DFT results

Task: estimate the HSE result for rhombohedral Hg₄SiGe₃ in R3m, no. 160.
Answer: density of states within about 0.2 eV of the Fermi energy 0.348 states/eV per atom

Q: What does HSE give for CeAu2Si2 in I4/mmm?
A: The density of states within about 0.2 eV of the Fermi energy is 0.786 states/eV per atom, the DOS spin polarization near EF is 73.31 % and the maximum local spin moment is 0.946 μB.
When it is measured, the ordered moment is 1.29 μB (for Ce, neutron diffraction).

Task: estimate the TM result for rhombohedral Zr-Ir-Ni compound Zr₂IrNi₃ in R-3m, no. 166.
Answer: density of states within about 0.2 eV of the Fermi energy 0.874 states/eV per atom

Q: What does r²SCAN give for hexagonal Y-Pd-Al compound YPd₂Al in P6₃/mmc, no. 194?
A: The density of states within about 0.2 eV of the Fermi energy is 0.548 states/eV per atom.